Calculated properties

Fe2P2O7 [P-1] was studied in r2SCAN+U, where its unit-cell volume equals 123.2 Å³ and its number of atoms in the cell equals 11.
Within HSE06, Tl7CuS8O24F8 [Cm] is found to have a unit-cell volume (96 atoms) of 1726 Å³ and a volume per atom of 17.98 Å³.
Within r²SCAN, Pt2CdCu [P4mm] is found to have a unit-cell volume of 60.99 Å³, a number of atoms in the cell of 4 and a volume per atom of 15.25 Å³.
Within LDA, Sc2Sn [I4/mmm] is found to have a unit-cell volume of 128.2 Å³ and a number of atoms in the cell of 6.
Within LDA, ZrSiO4 [P321] is found to have a unit-cell volume of 239.7 Å³ and a number of atoms in the cell of 12.
Within PET-OMAD-S (machine-learned potential), SrAuPb2Ge [I4mm] is found to have a unit-cell volume of 271.4 Å³, a number of formula units Z of 2 and a volume per atom of 27.14 Å³.
Within r²SCAN, AgAl7 [P-1] is found to have a unit-cell volume (8 atoms) of 129.5 Å³.
NbMoAg2Al4 [P-4m2] was studied in PBEsol, where its unit-cell volume (8 atoms) equals 126.2 Å³.
B-type Sm2O3 was studied in SCAN, where its unit-cell volume equals 444.9 Å³ and its number of formula units Z equals 6.
HfTiSe2Te2 [P-3m1] was studied in r2SCAN+rVV10, where its unit-cell volume equals 156.5 Å³ and its number of formula units Z equals 1.
Within rVV10, RhPI2 [P3m1] is found to have a unit-cell volume of 106.9 Å³ and a number of atoms in the cell of 4.
Within OFR2, Mo2Cr2C3 [C2/m] is found to have a unit-cell volume (14 atoms) of 147.0 Å³.